First-principles data

Crystal & Symmetry & System & Theory & Result & measured \\
\hline
ScMg4 & I4/m & - & PET-OMAD-S (machine-learned potential) & lowest optical phonon frequency at Γ (imaginary shown as negative) 157.2 cm⁻¹ & - \\
L12 ScIn$_3$ & - & - & PBE & lowest optical phonon frequency at Γ (imaginary shown as negative) 85.66 cm⁻¹ & - \\
omega-phase titanium & - & - & r2SCAN & lowest optical phonon frequency at Γ (imaginary shown as negative) 153.7 cm⁻¹; basal-plane ρ$_e$-ph at 300 K 58.25 micro-ohm cm; ρ$_{ph}$(300 K) along c 54.92 micro-ohm cm; electron-phonon coupling constant λ 0.367; electron mean free path (EMFP) at 300 K 3.809 nm & Ti (P63/mmc): electron–phonon coupling constant = 0.38 (empirical, from tunnelling, Tc and specific heat); Ti (hcp (α), P63/mmc): resistivity = 46.9 μΩ cm (single crystal, in the basal plane, 300 K); Ti (hexagonal, P63/mmc): resistivity = 48 μΩ cm (single crystal, along c, 298 K) \\
tetragonal Ti$_2$MoAl$_5$ & P4/mmm & - & r2SCAN & lowest optical phonon frequency at Γ (imaginary shown as negative) 136.8 cm⁻¹ & - \\
orthorhombic PtAg$_3$ & Pmmm & - & EAM (force field) & lowest optical phonon frequency at Γ (imaginary shown as negative) 74.45 cm⁻¹ & - \\
antifluorite magnesium stannide & Fm$\bar{3}$m & - & revPBE & lowest optical phonon frequency at Γ (imaginary shown as negative) 195.7 cm⁻¹ & - \\
trigonal CoTiAl$_3$ & P3m1 & - & PET-OMat-S (machine-learned potential) & lowest optical phonon frequency at Γ (imaginary shown as negative) 153.7 cm⁻¹ & - \\
L11 PtCu & R$\bar{3}$m & +3% biaxial strain in the (0001) plane & MEAM (force field) & lowest optical phonon frequency at Γ (imaginary shown as negative) 110.0 cm⁻¹ & - \\
tetragonal Ti$_2$Pt$_2$GeSi & P$\bar{4}$m2 & +4.5% shear strain between [001] and [110] & PBEsol & lowest optical phonon frequency at Γ (imaginary shown as negative) 111.6 cm⁻¹; Tr(κ$_L$)/3 at 300 K 23.96 W/m-K; basal-plane (⊥ c) lattice thermal conductivity at T = 300 K 24.25 W/m-K; c-axis component of the lattice thermal conductivity tensor at 300 K 23.36 W/m-K; average lattice thermal conductivity of the isotopically pure crystal at 300 K 24.60 W/m-K & - \\
2H-tin disulfide & P$\bar{3}$m1 & +1% biaxial strain in the (0001) plane, other dimensions held & PET-OMat-S+D3(BJ) (machine-learned potential) & lowest optical phonon frequency at Γ (imaginary shown as negative) 196.4 cm⁻¹ & - \\
TiTaAl2 & P4/mmm & - & PBEsol & lowest optical phonon frequency at Γ (imaginary shown as negative) 132.9 cm⁻¹; basal-plane ρ$_e$-ph at 300 K 15.83 micro-ohm cm; ρ$_{ph}$(300 K) along c 16.90 micro-ohm cm; electron-phonon coupling constant λ 0.383; electron mean free path (EMFP) at 300 K 6.929 nm & - \\
hexagonal ZnPt & P$\bar{6}$m2 & on the lattice of LiPt & PBEsol & lowest optical phonon frequency at Γ (imaginary shown as negative) 117.1 cm⁻¹; basal-plane ρ$_e$-ph at 300 K 5.955 micro-ohm cm; ρ$_{ph}$(300 K) along c 3.670 micro-ohm cm; electron mean free path (EMFP) at 300 K 16.35 nm & - \\
MgSiO3 & R-3c & - & MACE-MPA-0+D3(BJ) (machine-learned potential) & lowest optical phonon frequency at Γ (imaginary shown as negative) 133.5 cm⁻¹ & - \\
V2MoRu & Fm-3m & at 6 GPa & MACE-MPA-0 (machine-learned potential) & lowest optical phonon frequency at Γ (imaginary shown as negative) 197.9 cm⁻¹ & - \\
tetragonal Zn$_2$SSe & P$\bar{4}$m2 & +4.5% biaxial strain in the (001) plane, other dimensions held & PBEsol & lowest optical phonon frequency at Γ (imaginary shown as negative) 82.72 cm⁻¹ & - \\
cubic Ta$_3$AlC & Pm$\bar{3}$m & - & PBEsol & lowest optical phonon frequency at Γ (imaginary shown as negative) 132.7 cm⁻¹ & - \\
TiNi2Pt & Fm-3m & - & r2SCAN & lowest optical phonon frequency at Γ (imaginary shown as negative) 141.1 cm⁻¹ & - \\
tetragonal ZrWN & P4/nmm & - & PET-MAD-S 1.6 (machine-learned potential) & lowest optical phonon frequency at Γ (imaginary shown as negative) 58.90 cm⁻¹ & - \\
rutile tin dioxide & P4$_2$/mnm & -1% uniaxial strain along [001] & rigid-ion Morse (force field) & lowest optical phonon frequency at Γ (imaginary shown as negative) 170.6 cm⁻¹ & - \\
hexagonal Mo$_2$SiP & P$\bar{6}$m2 & - & PET-MAD-S 1.6 (machine-learned potential) & lowest optical phonon frequency at Γ (imaginary shown as negative) 193.3 cm⁻¹ & - \\
CrB-type niobium monoboride & - & +1% uniaxial strain along [010], other dimensions held & PBEsol & lowest optical phonon frequency at Γ (imaginary shown as negative) 226.8 cm⁻¹; electron-phonon coupling constant λ 0.238; electron mean free path (EMFP) at 300 K 16.14 nm & - \\
hexagonal HfWN$_2$ & P$\bar{6}$m2 & - & r2SCAN & lowest optical phonon frequency at Γ (imaginary shown as negative) 126.2 cm⁻¹ & - \\
trigonal Pb$_2$SnS$_2$Se & P$\bar{3}$m1 & - & rev-vdW-DF2 & lowest optical phonon frequency at Γ (imaginary shown as negative) 18.74 cm⁻¹ & - \\
tetragonal V$_2$TaNbC$_4$ & P4/mmm & - & MACE-MPA-0 (machine-learned potential) & lowest optical phonon frequency at Γ (imaginary shown as negative) 110.1 cm⁻¹ & - \\